Computed values

Formula & Symmetry & System & Functional & Remark & Result \\
\hline
orthorhombic Bi$_{2}$Se$_{3}$ & - & Sn replacing Bi, site 4c at 0.01 0.25 0.17 & r²SCAN+rVV10 with HSE06 band edges & further charges may be stable & emission FWHM at 300 K for electron capture in charge state 0 0.27 eV \\
double perovskite Ba$_{2}$DySbO$_{6}$ & - & K replacing Ba & r²SCAN with HSE06 band edges & further charges may be stable & emission FWHM at 300 K for electron capture in charge state 0 0.62 eV \\
zirconium tin fluoride ZrSnF$_{6}$ & P2/c & Dy replacing Sn & r²SCAN+rVV10 with HSE06 band edges & - & emission FWHM at 300 K for hole capture in charge state 0 0.74 eV \\
wolframite-type ScNbO4 & P2/c & Zr on Sc's site & r²SCAN with HSE06 band edges & further charges may be stable & emission FWHM at 300 K for hole capture in charge state 0 0.64 eV \\